DFT results

compound, space group, system, theory, remark, DOS near EF (about ±0.2 eV) [states/eV per atom]
TaNbAu8, #83, -, r2SCAN+SOC, -, 0.718
Mg4YSc3Ir2, #38, -0.75% biaxial strain in the (010) plane, MS-B86bl, doubtful, 0.567
tungsten(IV) oxide (WO2), #141, -, TM, doubtful, 0.282
NbWMo, #12, "(110) face, 7.8 Å film", r2SCAN meta-GGA, -, 0.823